Computed values

At the LDA level, hexagonal BAs (P6₃/mmc, hexagonal) shows a cell volume (4 atoms) of 70.22 Å³.